La3GdO (No. 221) by r²SCAN+rVV10 -> atomization energy per atom 5.23 eV/atom, N(EF) 0.78 per eV per atom, bare Sommerfeld coefficient 9.20 mJ/(mol K²), ρ 7.08 g/cm^3
Mn8Ru (No. 139) by r2SCAN -> energy above the convex hull 7 meV per atom, atomization energy per atom 3.63 eV/atom, N(EF) 0.52 per eV per atom, bare Sommerfeld coefficient 10.98 mJ/(mol K²), ρ 7.18 g/cm^3
ZnVSF5 (No. 2) by r²SCAN+U -> vib. entropy (50 K) 25.6 J/(mol K), vib. entropy (100 K) 69.6 J/(mol K), vib. entropy (200 K) 149.6 J/(mol K), vib. entropy (298 K) 211.2 J/(mol K), vib. entropy (600 K) 337.6 J/(mol K), vib. entropy (1000 K) 436.8 J/(mol K)
Fe11Si (No. 65) by r2SCAN -> energy above the convex hull 2 meV per atom, atomization energy per atom 4.75 eV/atom, N(EF) 0.63 per eV per atom, bare Sommerfeld coefficient 18.0 mJ/(mol K²), ρ 7.68 g/cm^3
LaPdZnSi2 (I-4m2) by r2SCAN -> energy above the convex hull 0.0 meV per atom, atomization energy per atom 4.56 eV/atom, N(EF) 0.24 per eV per atom, bare Sommerfeld coefficient 2.85 mJ/(mol K²), ρ 6.69 g/cm^3
Ga-substituted CuAl (3 of 10 Al sites) by r2SCAN -> (V_compound − V_elements)/V_elements -3.20 %, ΔfH -0.198 eV/atom, ΔE vs. competing phases 0.0023 eV/atom
NbCoPtAl (F-43m) by PBEsol+DMFT -> γ 38.032 mJ/(mol K²)
YTi2Ir2 (No. 139) by PBEsol+DMFT -> γ 12.795 mJ/(mol K²)
SrCa7Mn8O21 (No. 1) by r²SCAN+U -> energy above the convex hull 95 meV per atom, N(EF) 0.10 per eV per atom, bare Sommerfeld coefficient 8.5 mJ/(mol K²), ρ 4.34 g/cm^3
Sr3Y3ScS8 (No. 166) by r2SCAN -> energy above the convex hull 34 meV per atom, atomization energy per atom 5.39 eV/atom, N(EF) 0.27 per eV per atom, bare Sommerfeld coefficient 9.6 mJ/(mol K²), ρ 3.72 g/cm^3
ScMn3Rh3P4 (P-6m2) by r2SCAN -> energy above the convex hull 14 meV per atom, atomization energy per atom 4.87 eV/atom, N(EF) 0.14 per eV per atom, bare Sommerfeld coefficient 3.5 mJ/(mol K²), ρ 6.96 g/cm^3
Sc4RuCu2In (R-3m) by r2SCAN -> energy above the convex hull 30 meV per atom, atomization energy per atom 4.51 eV/atom, N(EF) 0.57 per eV per atom, bare Sommerfeld coefficient 10.72 mJ/(mol K²), ρ 5.97 g/cm^3
PdPbI6 (No. 166), +1.5% (0001) biaxial strain by PBEsol+DMFT -> γ 6.112 mJ/(mol K²)
cubic strontium manganese trioxide (SrMnO3) by r²SCAN+U -> vib. entropy (50 K) 4.0 J/(mol K), vib. entropy (100 K) 22.0 J/(mol K), vib. entropy (200 K) 64.5 J/(mol K), vib. entropy (298 K) 100.5 J/(mol K), vib. entropy (600 K) 177.5 J/(mol K), vib. entropy (1000 K) 238.5 J/(mol K)
Ca3In2O6 (No. 26) by self-consistent phonons (a learned potential corrected by r²SCAN, on DFT's structure as the potential relaxed it when warm) -> dynamical stabilization temperature (SCPH, r2SCAN-corrected potential) 0.0 K, anharmonicity score at 300 K for classical nuclei from SCPH with an r²SCAN-corrected ML potential 0.21, static ω of the softest cell-doubling phonon (T = 300 K, SCPH, r²SCAN-corrected ML potential) 84 cm-1, static frequency of the lowest Γ-point optical phonon at 300 K from SCPH with an r2SCAN-corrected potential 40 cm-1, lowest static phonon frequency in the supercell at 300 K (SCPH, r2SCAN-corrected potential) 40 cm-1, SCPH phonon entropy Sph(300 K) from an ML potential with an r²SCAN correction 230 J/(mol K)
Ti3Co2Au3 (No. 189) by PBEsol+DMFT -> γ 20.136 mJ/(mol K²)